Simulation summary

formula & space group & method & EFG V$_{zz}$ (Ag) [×10²¹ V/m²] & asymmetry parameter of the electric field gradient at Ag & EFG V$_{zz}$ (Sb) [×10²¹ V/m²] & asymmetry parameter of the electric field gradient at Sb & magnitude of the Sb quadrupole coupling constant [MHz] & maximum antimony nuclear quadrupole resonance (NQR) frequency [MHz] \\
\hline
pyrargyrite (Ag$_{3}$SbS$_{3}$) & No. 161 & r²SCAN & -15.7 & 0.68 & -23.4 & 0.00 & 307 & 92.2 \\